Computed values

Compound & Symmetry & Functional & Result \\
\hline
Ta4CrRu3N4 & I4mm & GGA-PBEsol & unit-cell volume 277.2 Å³; number of atoms in the cell 24 \\
SrCaPt$_2$Ge$_2$Si$_4$ & Amm2, no. 38 & GGA-PBEsol & unit cell volume 370.1 Å³; number of formula units Z 2 \\
Pt$_3$Au$_7$ & Amm2, no. 38 & MACE-MPA-0 (machine-learned potential) & cell volume V 344.9 Å³; number of formula units Z 2; volume per atom 17.24 Å³ \\
TiSiN2O & Cc & PET-OMAD-S (machine-learned potential) & volume of the conventional unit cell 281.7 Å³; number of atoms in the cell 20 \\
CsLuSn & P4/nmm, no. 129 & r²SCAN & unit-cell volume (Z = 2) 251.6 Å³ \\
Sr2TaO3(BO3) & P21/m & r²SCAN & unit cell volume 279.0 Å³; number of formula units Z 2 \\
Zr$_2$TiVN$_4$ & P3m1, no. 156 & LDA & volume of the unit cell 81.08 Å³; number of atoms in the cell 8 \\
Bi2Sb2Se3 & R-3m & vdW-DF-C09 & unit cell volume (hexagonal axes) 618.4 Å³; number of formula units Z 3 \\
LaBi & P4/mmm, no. 123 & r²SCAN & volume of the unit cell 64.80 Å³; number of atoms in the cell 2; volume per atom 32.40 Å³ \\
Rb$_3$VF$_7$ & P4/mbm, no. 127 & PBE+U & volume of the conventional unit cell (22 atoms) 414.0 Å³ \\
HfSnO4 & Cmmm & MACE-MPA-0 (machine-learned potential) & volume of the conventional unit cell (Z = 2) 152.3 Å³ \\
Y$_2$IrCu$_3$ & R-3m, no. 166 & r²SCAN & unit cell volume (hexagonal axes, Z = 3) 302.7 Å³; volume per atom 16.82 Å³ \\